DFT results

orthorhombic K3Hg2 [Immm] was studied in r²SCAN, where its plasma frequency equals 3.13 eV, its √⟨v_F²⟩ equals 5.02 ×10⁵ m/s, its ρλ equals 27.1 ×10⁻¹⁶ Ω m², its min. plasma freq. equals 2.26 eV, its maximum plasma frequency equals 3.90 eV and its resistivity scaling figure of merit ρλ for the best axis equals 18.8 ×10⁻¹⁶ Ω m².

Within r²SCAN, tetragonal ScZr4N4 [I4/m] is found to have a plasma frequency of 3.99 eV, a √⟨v_F²⟩ of 4.65 ×10⁵ m/s, a ρλ of 15.8 ×10⁻¹⁶ Ω m², a min. plasma freq. of 3.53 eV, a maximum plasma frequency of 4.77 eV and a resistivity scaling figure of merit ρλ for the best axis of 12.7 ×10⁻¹⁶ Ω m².

monoclinic Y2CuZn2 [C2/m] was studied in r²SCAN, where its plasma frequency equals 2.92 eV, its √⟨v_F²⟩ equals 3.05 ×10⁵ m/s, its ρλ equals 19.4 ×10⁻¹⁶ Ω m², its min. plasma freq. equals 2.40 eV, its maximum plasma frequency equals 3.30 eV and its resistivity scaling figure of merit ρλ for the best axis equals 16.3 ×10⁻¹⁶ Ω m².

hexagonal YCu2Al [P63/mmc] was studied in r²SCAN, where its plasma frequency equals 4.93 eV, its √⟨v_F²⟩ equals 5.29 ×10⁵ m/s, its ρλ equals 12.0 ×10⁻¹⁶ Ω m², its min. plasma freq. equals 3.66 eV, its maximum plasma frequency equals 5.45 eV and its resistivity scaling figure of merit ρλ for the best axis equals 10.5 ×10⁻¹⁶ Ω m².

BaAgAmSe3 [Cmcm] was studied in r2SCAN+rVV10, where its plasma frequency equals 1.41 eV, its √⟨v_F²⟩ equals 1.99 ×10⁵ m/s, its ρλ equals 53.9 ×10⁻¹⁶ Ω m², its min. plasma freq. equals 0.74 eV, its maximum plasma frequency equals 1.86 eV and its resistivity scaling figure of merit ρλ for the best axis equals 31.1 ×10⁻¹⁶ Ω m².

Within r²SCAN, V6AuAs [Pm-3] is found to have a plasma frequency of 1.36 eV, a √⟨v_F²⟩ of 1.50 ×10⁵ m/s and a ρλ of 42.0 ×10⁻¹⁶ Ω m².

hexagonal Y10Ge3Te3 [P-62m] was studied in r²SCAN, where its plasma frequency equals 2.24 eV, its √⟨v_F²⟩ equals 3.00 ×10⁵ m/s, its ρλ equals 34.7 ×10⁻¹⁶ Ω m², its min. plasma freq. equals 1.94 eV, its maximum plasma frequency equals 2.75 eV and its resistivity scaling figure of merit ρλ for the best axis equals 26.3 ×10⁻¹⁶ Ω m².

Within r²SCAN, tetragonal Sr2PdAl7 [P-4m2] is found to have a plasma frequency of 4.42 eV, a √⟨v_F²⟩ of 6.87 ×10⁵ m/s, a ρλ of 18.4 ×10⁻¹⁶ Ω m², a min. plasma freq. of 2.90 eV, a maximum plasma frequency of 5.01 eV and a resistivity scaling figure of merit ρλ for the best axis of 14.7 ×10⁻¹⁶ Ω m².

Within r²SCAN, trigonal Sc2MgZn3 [P-3m1] is found to have a plasma frequency of 3.48 eV, a √⟨v_F²⟩ of 3.89 ×10⁵ m/s, a ρλ of 17.3 ×10⁻¹⁶ Ω m², a min. plasma freq. of 3.46 eV, a maximum plasma frequency of 3.52 eV and a resistivity scaling figure of merit ρλ for the best axis of 17.0 ×10⁻¹⁶ Ω m².

SnTaS3 [Pnma] was studied in r2SCAN+rVV10, where its plasma frequency equals 2.28 eV, its √⟨v_F²⟩ equals 3.36 ×10⁵ m/s, its ρλ equals 35.3 ×10⁻¹⁶ Ω m², its min. plasma freq. equals 0.91 eV, its maximum plasma frequency equals 3.64 eV and its resistivity scaling figure of merit ρλ for the best axis equals 14.6 ×10⁻¹⁶ Ω m².

orthorhombic Tb3ReB7 [Cmcm] was studied in r²SCAN, where its plasma frequency equals 1.80 eV, its √⟨v_F²⟩ equals 2.09 ×10⁵ m/s, its ρλ equals 36.2 ×10⁻¹⁶ Ω m², its min. plasma freq. equals 1.54 eV, its maximum plasma frequency equals 2.13 eV and its resistivity scaling figure of merit ρλ for the best axis equals 27.5 ×10⁻¹⁶ Ω m².

La2Pd2Si [C2/c] was studied in r²SCAN, where its plasma frequency equals 1.65 eV, its √⟨v_F²⟩ equals 2.78 ×10⁵ m/s, its ρλ equals 55.1 ×10⁻¹⁶ Ω m², its min. plasma freq. equals 1.11 eV, its maximum plasma frequency equals 2.14 eV and its resistivity scaling figure of merit ρλ for the best axis equals 35.6 ×10⁻¹⁶ Ω m².